hexagonal close-packed lithium metal | PBEsol | volume of the conventional unit cell (2 atoms): 40.15 Å³
In₃Ga₂AlP₆ in No. 156 | PET-OMat-S+D3(BJ) (machine-learned potential) | unit-cell volume (12 atoms): 273.9 Å³
Cr₄RuIr₄ in No. 44 | HSE06 | volume of the conventional unit cell (Z = 2): 231.7 Å³ | volume per atom: 12.87 Å³
WGaBr₆ in No. 216 | r2SCAN+SOC | volume of the unit cell (32 atoms): 1072 Å³ | volume per atom: 33.50 Å³
Nb₃GaSi₅ in No. 5 | r²SCAN | cell volume V (Z = 2): 267.7 Å³
HfZr₂CN₂ in No. 156 | PBE | cell volume (Z = 1): 73.80 Å³
BaRe₂O₈ (barium perrhenate) in No. 148 | r²SCAN | conventional cell volume (hexagonal axes, Z = 3): 791.7 Å³
Tm₂Mn₃Sn₅ in No. 36 | PBE | unit cell volume (Z = 4): 868.4 Å³